{"formula": "monoclinic RbNaMgCl₄", "sg": "P2₁/m", "xc": "r2SCAN+rVV10", "calculated band gap [eV]": 5.56}
{"formula": "cubic LiAgZnIn", "sg": "F4̄3m", "case": "on the lattice of PdAgZnIn", "xc": "HSE12", "calculated band gap [eV]": 0.00}
{"formula": "rhombohedral ordered CdS₀.₂₅Te₀.₇₅", "sg": "R3m", "xc": "B1WC", "calculated band gap [eV]": 1.01}
{"formula": "α-Bi₂SeO₅", "case": "+4.5% biaxial strain in the (001) plane", "xc": "r2SCAN+rVV10", "calculated band gap [eV]": 3.41}
{"formula": "antifluorite Na2Se", "sg": "Fm-3m", "case": "on the r2SCAN+rVV10 structure", "xc": "DFT-HSE06", "calculated band gap [eV]": 3.05}
{"formula": "trigonal AcH₂At", "sg": "P3̄m1", "xc": "DFT-HSE06", "calculated band gap [eV]": 3.18}
{"formula": "CsCeCo2F8", "sg": "R-3", "xc": "r2SCAN+U", "calculated band gap [eV]": 2.08}
{"formula": "cubic Ti₃GaN", "sg": "Pm3̄m", "xc": "DFT-HSE06", "calculated band gap [eV]": 0.00}
{"formula": "RbB2F7", "sg": "P1", "xc": "DFT-r2SCAN", "calculated band gap [eV]": 8.81}
{"formula": "monoclinic Ga₅AlN₃As₃", "sg": "Cm", "case": "on the lattice of Ga5AlN3P3", "xc": "DFT-r2SCAN", "calculated band gap [eV]": 0.00}
{"formula": "orthorhombic Zr₃Nb₂MnGe₃", "sg": "Pmmn", "xc": "DFT-r2SCAN", "calculated band gap [eV]": 0.00}
{"formula": "orthorhombic LuSc₂V₃Ge₃", "sg": "Immm", "xc": "DFT-r2SCAN", "calculated band gap [eV]": 0.00}